Computed values

WRh2Co (space group Ama2, #40) was studied in BEEF-vdW (remark: another spin order may be lower), where its magnetic moment per formula unit equals 0.80 μB.
SrFeRuO6 (space group P312, #149) was studied in AM05 (remark: other calculations of this phase find no net moment), where its total spin moment equals 3.42 μB/formula unit.
zinc blende FeO was studied in PBE (remark: not the ground state), where its total magnetic moment equals 4.02 μB per formula unit.
CuCd3Zn2O6 (space group P3m1, #156) was studied in PBE (remark: another spin order may be lower), where its total spin moment equals 0.74 μB per formula unit.
Within HSE06, CaSi2C2 (space group R-3m) is found to have a total spin moment per formula unit of 0.00 μB.
Ac2SiO5 (space group P21/c, #14) was studied in r2SCAN, where its net moment equals 0.00 μB per formula unit.
Within HSE06, TlAuS2 (space group C2/m, #12) is found to have a total magnetic moment of 0.00 μB per formula unit.
PaFe4P12 (space group Im-3, #204) was studied in r2SCAN, where its net magnetic moment equals 1.00 μB per formula unit.
LaMgPd2 (space group Fm-3m, #225) was studied in r2SCAN, where its net magnetic moment per formula unit equals 0.00 μB.
CaLaGdCu6 (space group P-6m2) was studied in HSE06 (remark: another spin order may be lower), where its magnetic moment per formula unit equals 7.66 μB.
Co3Ga (space group P63/mmc) was studied in r2SCAN, where its net moment equals 4.98 μB/formula unit.
Within r2SCAN+rVV10, LiSmSi (space group P4/nmm, #129) (remark: 4f moments left out) is found to have a total spin moment of 0.00 μB/formula unit.
Within r2SCAN, Cs3Pb3Bi (space group R3c, #161) is found to have a total spin moment of 0.00 μB per formula unit.
EuYCl4 (space group C2/c, #15) was studied in r2SCAN+rVV10, where its net magnetic moment equals 7.03 μB per formula unit.
LiCo2O4 (space group Imma, #74) was studied in r2SCAN, where its total magnetic moment equals 0.00 μB/formula unit.
Within r2SCAN+rVV10, AlO(NO3) (space group Pcca, #54) is found to have a net moment of 0.00 μB per formula unit.